[derived from displacements and Berry phases for the dielectric response (r2SCAN+U+rVV10)] MoO(PO4) in P4/n, #85: lowest IR-active phonon frequency = 220 1/cm